Simulation summary

Formula; Symmetry; System; Method; Result
Y2IrPt3Al4; P-4m2; Ta substituting for Y, 1 in 8; TM; density of states within about 0.4 eV of the Fermi energy 0.544 states/eV per atom
SrIr2Zn; R-3m; neutral missing Ir atom, 32 atoms/cell; r²SCAN; density of states within about 0.4 eV of the Fermi energy 0.617 states/eV per atom
Sc3Rh7P4; C2/m; -; r²SCAN+D3(BJ)-ATM; density of states within about 0.4 eV of the Fermi energy 0.502 states/eV per atom
Bi3RuAl2O9; P-3m1; -; r²SCAN; "density of states within about 0.4 eV of the Fermi energy 0.207 states/eV per atom; degree of spin polarisation around E_F -81.96 %; largest on-site spin moment 0.707 Bohr magnetons"